Simulation summary

formula	space group	system	method	result
Al4C2SeS	I-4	Ag-for-Al substitution	r2SCAN, against HSE06's band edges	EA − EV 1.41 eV; depth of the defect's deepest level from the nearer band edge 0.88 eV; defect PL peak position 1.13 eV; classical capture barrier height in the configuration coordinate diagram 1.18 eV
sulvanite copper tantalum sulfide	-	Cu vacancy	r2SCAN, against HSE06's band edges	EA − EV 0.13 eV; depth of the defect's deepest level from the nearer band edge 0.13 eV
In4As3P	Pmm2	Ca on In's site	r2SCAN+rVV10, against HSE06's band edges	EA − EV 0.06 eV; depth of the defect's deepest level from the nearer band edge 0.06 eV
Ga2Ca2O5	Ima2	Hg-for-Ga substitution	r2SCAN, against HSE06's band edges	EA − EV 0.75 eV; depth of the defect's deepest level from the nearer band edge 0.75 eV